When Ti3W4Si4N13 (P-3m1, trigonal) is calculated with r2SCAN meta-GGA, the volume is 10.3 Å³ per atom.
We ran HSE06+SOC on hole carriers in B-Nb2O5 and found that its thermopower at 600 K for a doping level of 1e+18 cm⁻³ is 747 μV/K, its thermopower at 600 K for a doping level of 1e+19 cm⁻³ is 549 μV/K, its thermopower at 600 K for a doping level of 1e+20 cm⁻³ is 351 μV/K and its thermopower at 600 K for a doping level of 1e+21 cm⁻³ is 165 μV/K.
We ran r2SCAN+rVV10 on C3H5N3O8 (Cmc21, orthorhombic) and found that its number of 2p electrons per nitrogen atom in filled states is 1.9 and its barycentre of the filled part of the N 2p band referenced to the valence band edge E_v is -7.23 eV.
We ran DD-RSH-CAM on an O vacancy in Sr2BiV3O11 (P-1, triclinic) (Wyckoff site 2i, x = 0.47, y = 0.66, z = 0.41) (remark: further charges may be stable) and found that its ε(+2/+1) − E_v is 2.27 eV and its E_c − ε(+2/+1) is 3.13 eV.
When HfO2 (Pbcn, orthorhombic) is calculated with r2SCAN+rVV10, the magnetic moment per atom is 0.00 μB per atom.
When ordered BaTe0.75Se0.25 (Cmmm, orthorhombic) is calculated with r2SCAN+SOC, the VB spin splitting is 0.00 meV, the valence-band linear Rashba/Dresselhaus spin-splitting coefficient is 0.00 eV Å, the conduction-band spin splitting is 0.00 meV and the conduction-band spin-splitting coefficient α is 0.00 eV Å.
We ran r2SCAN meta-GGA on Gd4N2SeS2 (C2/m, monoclinic) and found that its magnetic moment per atom is 0.00 μB per atom.
When Rh2PdAl3 (P4/mmm, tetragonal) is calculated with r2SCAN meta-GGA, the distance between the nearest rhodium and aluminum atoms is 2.58 Å and the distance between the nearest palladium and aluminum atoms is 2.65 Å.